{"formula": "LaPtCuGa", "sg": "R3m", "xc": "SG4", "volume of the conventional unit cell (hexagonal axes) [Å³]": 238.1, "number of atoms in the cell": 12, "volume per atom [Å³]": 19.84}
{"formula": "WVSi4", "sg": "P4/nmm, #129", "xc": "HSE03", "volume of the unit cell (Z = 2) [Å³]": 155.5, "volume per atom [Å³]": 12.96}
{"formula": "C10H16N2O3Se4", "sg": "C2/c", "xc": "rVV10", "cell volume V (Z = 4) [Å³]": 1555}
{"formula": "Zn2Hg2STe3", "sg": "P3m1, #156", "xc": "PBEsol", "volume of the conventional unit cell [Å³]": 230.4, "number of formula units Z": 1}
{"formula": "Rb17Sc3In16Hf2O40", "sg": "Pm, #6", "xc": "r²SCAN", "conventional cell volume (78 atoms) [Å³]": 1232}
{"formula": "Mo5Si2", "sg": "I-4m2, #119", "xc": "r²SCAN", "unit cell volume (Z = 20) [Å³]": 2023}
{"formula": "AgGa2AsSe2", "sg": "F222, #22", "xc": "r²SCAN", "unit cell volume (Z = 4) [Å³]": 583.5}
{"formula": "KCuPO4", "sg": "Cmce", "xc": "r²SCAN", "unit cell volume [Å³]": 815.4, "number of formula units Z": 8}
{"formula": "Hf2CN4", "sg": "P-3m1, #164", "xc": "PBEsol", "cell volume V (7 atoms) [Å³]": 84.96}
{"formula": "zinc-blende InSb", "sg": "F-43m", "xc": "PBE", "conventional cell volume [Å³]": 292.3, "number of atoms in the cell": 8}
{"formula": "AlB", "sg": "Cmcm, #63", "xc": "r²SCAN", "conventional cell volume (8 atoms) [Å³]": 79.28}
{"formula": "Nb3W4Cr", "sg": "P4/mmm, #123", "xc": "r²SCAN", "unit-cell volume [Å³]": 128.5, "number of atoms in the cell": 8}
{"formula": "Ce4Pd12Sn25", "sg": "Im-3, #204", "xc": "r²SCAN", "volume of the unit cell (82 atoms) [Å³]": 1894}
{"formula": "Na2CuSbBr6", "sg": "R3", "xc": "r2SCAN+rVV10", "unit cell volume (hexagonal axes) [Å³]": 871.8, "number of formula units Z": 3}
{"formula": "PtCuZn2", "sg": "P4/mmm", "xc": "r²SCAN", "unit-cell volume [Å³]": 53.60, "number of atoms in the cell": 4}
{"formula": "Nb4C3", "sg": "R3m, #160", "xc": "PBE", "unit cell volume (hexagonal axes) [Å³]": 265.7, "number of formula units Z": 3}